Zr4Ta17Mn16 (I4/mmm) by r²SCAN → net moment per formula unit 0.00 μB
tetragonal FePd<sub>4</sub>Pt<sub>3</sub> (I4/mmm) by GGA-PBE (remark: another spin order may be lower) → net moment per formula unit 5.00 μB
monoclinic AgF<sub>4</sub>Lu (Cm) by HSE → net moment per formula unit 0.00 μB
trigonal Ga<sub>3</sub>Ni<sub>2</sub> (P-3m1) by GGA-PBE → net moment per formula unit 0.00 μB
NbTi2 (Fd-3m) by PBEsol+SOC (remark: another spin order may be lower) → net moment per formula unit 1.50 μB
rhombohedral Bi<sub>6</sub>O<sub>12</sub>V (R-3) by r²SCAN → net moment per formula unit 0.00 μB
cubic CoCuMnPb (F-43m) by r²SCAN (remark: another spin order may be lower) → net moment per formula unit 5.62 μB
triclinic Ga<sub>3</sub>InS<sub>5</sub> (P1) by r2SCAN+rVV10 → net moment per formula unit 0.00 μB